DFT results

Within DFT-r2SCAN, PdY₆Se₅ (C2/m, No. 12) is found to have a σ_abs/V for a small spherical nanoparticle in water at λ = 400–700 nm of 29 μm²/μm³ and a σ_abs/V for a small spherical nanoparticle in water at λ = 700–1350 nm of 8.2 μm²/μm³.
HfTi2Pd (P4mm) was studied in DFT-r2SCAN, where its distance between the nearest titanium and palladium atoms equals 2.75 Å, its NN Ti–Ti separation equals 2.81 Å and its distance between the nearest hafnium and palladium atoms equals 2.86 Å.
Yb2GeSe4 (P21/m) was studied in r2SCAN+rVV10, where its E_f equals -1.34 eV/atom.
Within r2SCAN with HSE06 band edges, an YAu contact on 3C-SiC(110) (remark: this method failed its lab check) is found to have an electron barrier height of 0.75 eV and a hole barrier height of 1.48 eV.
C₈H₁₆Mn₃N₆O₁₆ (P1̄, No. 2) was studied in r2SCAN+U+rVV10, where its asymptotic Curie temperature equals -6.7 K.
the fcc gold(100)/orthorhombic lead zirconate (001) interface was studied in r2SCAN+rVV10 with HSE06 band edges (remark: this method failed a lab check: a barrier's change between two metals on one substrate), where its electron barrier height equals 1.53 eV and its hole barrier height equals 2.00 eV.
In₂Ga₃AsBi₄ (R3m, No. 160) was studied in MACE-MPA-0 (machine-learned potential), where its volume per atom equals 33.5 Å^3/atom.
Within r2SCAN+rVV10, HgCs₂Te₂ (I4/mmm, No. 139) is found to have an E_above_hull of 80 meV atom⁻¹, a cohesive energy (E_coh) of 2.34 eV/atom, a crystal density of 4.38 g/cm³ and a heat of formation with spin-orbit effects included of -0.882 eV/atom.